formula & method & remark & calculated band gap of the dielectric [eV] \\
\hline
film of a-TiO2 on InAlAs2 & dielectric-dependent PBE0 & a learned potential made the glass; this method failed its lab check & 4.660 \\
film of a-P2Sn2O9 on 4H-SiC & dielectric-dependent PBE0 & a learned potential made the glass & 6.076 \\
film of a-Ba0.8Si0.2O1.2 on GaN & dielectric-dependent PBE0 & a learned potential made the glass & 4.909 \\
amorphous Mg0.5Y0.5O1.07N0.12 on 4H-SiC & dielectric-dependent PBE0 & a learned potential made the glass & 4.39 \\
film of a-Si0.9Ga0.1O1.42N0.35 on Ga2AsSb & dielectric-dependent PBE0 & a learned potential made the glass; this method failed its lab check & 7.387 \\
film of a-Mg0.7Hf0.3O0.95N0.24 on 4H-SiC & dielectric-dependent PBE0 & a learned potential made the glass & 4.645 \\
film of a-Ca0.6Hf0.4O1.4 on 1L MoTe2 & dielectric-dependent PBE0 & a learned potential made the glass; this method failed its lab check & 5.956 \\
amorphous LaLuO3 on 4H-SiC & dielectric-dependent PBE0 & a learned potential made the glass & 5.33 \\
film of a-Tm0.6Al0.4O1.5 on GaN & dielectric-dependent PBE0 & a learned potential made the glass; 4f levels left out & 6.273 \\